Calculated properties

With r2SCAN+rVV10 with HSE06 band edges, we obtain for Pnma BaCO3(100) on C2/c CaAl4O7(100) a valence band step from CaAl4O7 to BaCO3 of -0.556 eV and a conduction band step from CaAl4O7 to BaCO3 of -0.171 eV.
Calculations on MgO(100) grown on hexagonal MoTe2(0001) with r2SCAN+rVV10 with HSE06 band edges yield a valence band step from MoTe2 to MgO of -1.24 eV and a conduction band step from MoTe2 to MgO of 4.24 eV.
Calculations on PrOCl(001) grown on Pb2ZrTiO6(110) [perovskite (100)] with r2SCAN+rVV10 with HSE06 band edges (remark: 4f levels left out) yield a valence band step from Pb2ZrTiO6 to PrOCl of -2.69 eV.
With r2SCAN+rVV10 with HSE06 band edges, we obtain for AcCl3(10-11) grown on Si(100) a valence band step from Si to AcCl3 of -3.49 eV and a conduction band step from Si to AcCl3 of 1.67 eV.
With r2SCAN+rVV10 with HSE06 band edges, we obtain for P63/mmc InGaO3(11-20) on Pnnm FeAs2(101) a valence band step from FeAs2 to InGaO3 of -2.73 eV and a conduction band step from FeAs2 to InGaO3 of -0.761 eV.
With r2SCAN+rVV10 with HSE06 band edges, we obtain for cubic GeTe(111) grown on rhombohedral Al2O3(0001) a valence band step from Al2O3 to GeTe of 3.59 eV and a conduction band step from Al2O3 to GeTe of -4.32 eV.
Calculations on PaOBr3(001) grown on InP(110) with r2SCAN+rVV10 with HSE06 band edges yield a valence band step from InP to PaOBr3 of -1.81 eV and a conduction band step from InP to PaOBr3 of -0.393 eV.
With r2SCAN+rVV10 with HSE06 band edges, we obtain for MgS(100) grown on Ca2Ge(100), lattice match 2 a valence band step from Ca2Ge to MgS of -3.55 eV and a conduction band step from Ca2Ge to MgS of -0.411 eV.
Calculations on CaO2(001) grown on AlN(11-20) with r2SCAN+rVV10 with HSE06 band edges yield a valence band step from AlN to CaO2 of -0.79 eV and a conduction band step from AlN to CaO2 of -1.33 eV.
With r2SCAN+rVV10 with HSE06 band edges, we obtain for Zn2SnO4(100) [spinel (110)] grown on LaAsTe(101) a valence band step from LaAsTe to Zn2SnO4 of -2.71 eV and a conduction band step from LaAsTe to Zn2SnO4 of -0.350 eV.
Calculations on trigonal La2O3(0001) grown on HgCdTe2(001) [zincblende (100)] with r2SCAN+rVV10 with HSE06 band edges yield a valence band step from HgCdTe2 to La2O3 of -1.90 eV and a conduction band step from HgCdTe2 to La2O3 of 2.94 eV.
Calculations on PtAs2(100) grown on KF(100) with r2SCAN+rVV10 with HSE06 band edges yield a valence band step from KF to PtAs2 of 2.49 eV.
With r2SCAN+rVV10 with HSE06 band edges, we obtain for TaON(100) grown on BiGaO3(001) a valence band step from BiGaO3 to TaON of -0.490 eV and a conduction band step from BiGaO3 to TaON of -0.354 eV.
Calculations on InGaO3(0001) grown on ZnO(0001)B, lattice match 2 with r2SCAN+rVV10 with HSE06 band edges yield a valence band step from ZnO to InGaO3 of -1.10 eV and a conduction band step from ZnO to InGaO3 of -0.322 eV.
Calculations on GdGaO3(100) grown on ErNiSb(110) with r2SCAN+rVV10 with HSE06 band edges (remark: 4f levels left out) yield a valence band step from ErNiSb to GdGaO3 of -3.97 eV and a conduction band step from ErNiSb to GdGaO3 of 1.45 eV.
Calculations on As2O5(100) grown on La2O2Te(103) with r2SCAN+rVV10 with HSE06 band edges yield a valence band step from La2O2Te to As2O5 of -3.10 eV and a conduction band step from La2O2Te to As2O5 of -1.93 eV.
With r2SCAN+rVV10 with HSE06 band edges, we obtain for SrMg2Sb2(0001) grown on trigonal La2O3(0001) a valence band step from La2O3 to SrMg2Sb2 of 3.40 eV and a conduction band step from La2O3 to SrMg2Sb2 of -0.584 eV.
With r2SCAN+rVV10 with dielectric-dependent hybrid r2SCAN band edges, we obtain for CdSiAs2(110) grown on AlGaAs2(100) [zincblende (110)] (remark: not checked against measurements) a valence band step from AlGaAs2 to CdSiAs2 of 0.11 eV and a conduction band step from AlGaAs2 to CdSiAs2 of -0.21 eV.
Calculations on hexagonal GaN(10-10) grown on MgTi2O5(110) with r2SCAN+rVV10 with HSE06 band edges yield a valence band step from MgTi2O5 to GaN of 1.31 eV and a conduction band step from MgTi2O5 to GaN of 0.06 eV.
With r2SCAN+rVV10 with HSE06 band edges, we obtain for RbLuO2(10-14) grown on cubic CdSe(110) a valence band step from CdSe to RbLuO2 of -0.915 eV and a conduction band step from CdSe to RbLuO2 of 2.86 eV.
With r2SCAN+rVV10 with HSE06 band edges, we obtain for Ga2Se3(010) grown on ZnGeAs2(110) a valence band step from ZnGeAs2 to Ga2Se3 of -1.12 eV and a conduction band step from ZnGeAs2 to Ga2Se3 of -0.08 eV.
With r2SCAN+rVV10 with HSE06 band edges, we obtain for F-43m GaSb(110) on P42/mnm SnO2(110) a valence band step from SnO2 to GaSb of 3.07 eV and a conduction band step from SnO2 to GaSb of 0.834 eV.
With r2SCAN+rVV10 with dielectric-dependent hybrid r2SCAN band edges, we obtain for F-43m CuBr(110) on P-4m2 Si3Ge(112) [diamond structure (110)] (remark: not checked against measurements) a valence band step from Si3Ge to CuBr of -1.10 eV and a conduction band step from Si3Ge to CuBr of 0.77 eV.
With r2SCAN+rVV10 with HSE06 band edges, we obtain for SiS2(110) grown on AlNbO4(001) a valence band step from AlNbO4 to SiS2 of 1.28 eV and a conduction band step from AlNbO4 to SiS2 of 0.0420 eV.
With r2SCAN+rVV10 with HSE06 band edges, we obtain for P3221 SiO2(10-10) on P63mc ZnO(10-10) a valence band step from ZnO to SiO2 of -1.37 eV and a conduction band step from ZnO to SiO2 of 3.97 eV.
Calculations on WSe2(0001) grown on ZnSe(110) with r2SCAN+rVV10 with HSE06 band edges yield a valence band step from ZnSe to WSe2 of 1.13 eV and a conduction band step from ZnSe to WSe2 of 0.20 eV.
With r2SCAN+rVV10 with HSE06 band edges, we obtain for I4/mmm Sr2ZnN2(001) on F-43m ZnSe(110) a valence band step from ZnSe to Sr2ZnN2 of 0.98 eV and a conduction band step from ZnSe to Sr2ZnN2 of 0.26 eV.
With r2SCAN+rVV10 with HSE06 band edges, we obtain for CdSnP2(100) grown on InP(100), lattice match 2 (remark: not checked against measurements) a valence band step from InP to CdSnP2 of 0.06 eV and a conduction band step from InP to CdSnP2 of -0.12 eV.